[r2SCAN+U] MnSO₄ (space group F4̄3m, cubic): volume of the unit cell (Z = 4) = 519.8 Å³
[HSE12s] CuAl₂ (space group Cmmm, orthorhombic): volume of the unit cell = 177.6 Å³, number of formula units Z = 4
[PBEsol] ordered Mg₀.₅Zn₀.₅O (space group P3m1, trigonal): unit cell volume = 94.90 Å³, number of atoms in the cell = 8
[r2SCAN+rVV10] Ba6As2ON (space group P21/c): volume of the conventional unit cell (20 atoms) = 602.6 Å³, volume per atom = 30.13 Å³
[PBEsol] InAuCu₂Sn₈ (space group I4/mmm, tetragonal): unit cell volume = 587.5 Å³, number of formula units Z = 2
[SevenNet-l3i5 (machine-learned potential)] Ge4SSe2Te (space group P2/m): volume of the unit cell (8 atoms) = 186.1 Å³
[r2SCAN] Zn₂GeO₄ (space group I4̄2d, tetragonal): volume of the conventional unit cell (28 atoms) = 337.1 Å³
[r2SCAN] La₆Ni₄RuAl₃Sn (space group P6̄m2, hexagonal): cell volume V (Z = 1) = 340.8 Å³
[optB86b-vdW] BeI₂ (space group I4₁/acd, tetragonal): unit cell volume = 3126 Å³, number of formula units Z = 32
[r2SCAN] Ta₃Ir₁₂Ge₂ (space group Amm2, orthorhombic): unit cell volume = 1038 Å³, number of formula units Z = 4
[HSE06] AlHTe (space group P3m1): unit cell volume = 85.89 Å³, number of formula units Z = 1
[r2SCAN] A-type Eu₂O₃: unit cell volume (5 atoms) = 71.70 Å³, volume per atom = 14.34 Å³
[r2SCAN] AgGa₂ZrO₆ (space group P2/c, monoclinic): cell volume (80 atoms) = 887.2 Å³
[PW91] kesterite-type Cu₂ZnSnS₄: unit cell volume = 328.5 Å³, number of atoms in the cell = 16
[r2SCAN] AgBiS (space group P1, triclinic): unit cell volume = 158.8 Å³, number of formula units Z = 2
[r2SCAN] Ba₃CeRe₂N₈ (space group P3̄m1, trigonal): unit cell volume = 252.3 Å³, number of atoms in the cell = 14
[HISS] HfZrW₂C₄ (space group P2/m, monoclinic): cell volume = 89.06 Å³, number of formula units Z = 1
[PBEsol] InAl₂PAs₂ (space group I4̄m2, tetragonal): unit cell volume (Z = 2) = 283.6 Å³
[HSE06] SrWO₄ (space group P4/nbm, tetragonal): unit cell volume = 176.9 Å³, number of atoms in the cell = 12, volume per atom = 14.74 Å³
[Stillinger-Weber (force field)] CdHg₄Te₅ (space group I4̄m2, tetragonal): unit cell volume = 675.1 Å³, number of formula units Z = 2, volume per atom = 33.76 Å³
[LDA] Ta2Nb3HfC6 (space group P3m1): cell volume V (Z = 1) = 133.3 Å³
[r2SCAN] Sc₆Sn₂O (space group P3̄m1, trigonal): cell volume V = 178.3 Å³, number of formula units Z = 1, volume per atom = 19.81 Å³
[PBE] BaSb2 (space group P21/m): unit cell volume = 216.7 Å³, number of formula units Z = 2, volume per atom = 36.11 Å³
[PBEsol] SnGe (space group P3m1, trigonal): volume of the unit cell = 229.1 Å³, number of formula units Z = 4